Calculated properties

Compound	Symmetry	System	Functional	Remark	Result
InGaSn2S5	Cmc21	-	r2SCAN+rVV10	-	formation energy -0.66 eV per atom
La$_{3}$Ni$_{3}$Zn	Cmcm	-	r2SCAN	-	width of hyperbolic range 0.00 eV; mean interband ε2 from 800 to 2500 nm 45
Rb$_{2}$AuCuSe$_{2}$	C2/m	-	SevenNet-0 (machine-learned potential)	-	lowest optical phonon at the zone centre (negative if imaginary) 29.76 cm⁻¹
KSrAsO4·8H2O	I41md	-	r2SCAN shifted to the HSE06 gap	-	refractive index at 589 nm (across c) 1.52; refractive index at 589 nm (along c) 1.51
strontium yttrium oxide (SrY$_{2}$O$_{4}$)	Fd$\bar{3}$m	-	r2SCAN	-	gap slope with pressure 39.7 meV/GPa; theoretical gap slope with log volume -4.62 eV; theoretical least direct gap slope with log volume -4.54 eV; hydrostatic bulk modulus 116 GPa
skutterudite iridium triantimonide	-	electrons as charge carriers	r2SCAN with spin–orbit coupling	The undoped crystal's own electrons and holes change the coefficient by 10 μV/K or more up to 10¹⁸ per cm³ at 600 K and up to 10¹⁹ at 900 K, and the second set's often at heavier doping and lower temperature too. Those values, of which some even have their sign reversed, hang on the gap, and on giving electrons and holes the same relaxation time. HSE06 gives these bands a gap of 0.70 eV	Seebeck coefficient at 300 K (doping 1e+18 per cm³) -348 μV/K; Seebeck coefficient at 300 K (doping 1e+19 per cm³) -172 μV/K; Seebeck coefficient at 300 K (doping 1e+20 per cm³) -82 μV/K; Seebeck coefficient at 300 K (doping 1e+21 per cm³) -58 μV/K
P4/nmm ZrSiSe(001) on P-421m AgYTe2(001)	-	-	r2SCAN+rVV10	this method failed a lab check: work of separation	work of separation 0.418 J/m²
α-arsenic telluride	C2/m	-	strained cells' levels (r2SCAN, without spin-orbit coupling)	-	electrons' deformation potential 3.2 eV
LuMnNiGe$_{2}$	I$\bar{4}$m2	-	SevenNet-0 (machine-learned potential)	-	highest zone-centre vibration of the computed cell 264.4 cm⁻¹; energy of mixing from LuMn2Ge2 and LuNi2Ge2 in the I4/mmm structure 4.289 meV/atom
Ni$_{12}$SnGe$_{3}$	P4/mmm	-	r2SCAN	metallic, and in good metals electrons carry most of the heat	bulk over shear modulus 2.17; longitudinal sound speed 5.93 km/s; transverse sound speed 3.17 km/s; mean sound speed 3.54 km/s; Debye temperature 468 K; minimum lattice thermal conductivity 1.3 W/(m K)
Sr$_{3}$Ga$_{2}$Sn$_{4}$	C2/m	-	r2SCAN	-	resistivity times mean free path along worst axis 286 ×10⁻¹⁶ Ω m²
Mg$_{8}$Pd$_{2}$Pt	C2/m	-	r2SCAN	-	interband ε2 (3 eV) 5.8; interband ε2 (5 eV) 2.7
Ta$_{3}$Si$_{2}$(100) surface	P4/mbm	terminated by half a plane of Ta, with Si beneath	r2SCAN	-	work function 3.92 eV
HgP	R-3m	-	r2SCAN	-	formation energy 0.02 eV per atom
C10H14Cl6S2Sb2	P21/c	-	r2SCAN+rVV10	-	formation energy -0.33 eV per atom
calcium zirconate (CaZrO$_{3}$)	Amm2	on the lattice of PbZrO3	PBEsol	-	median energy of the optical transitions 7.425 eV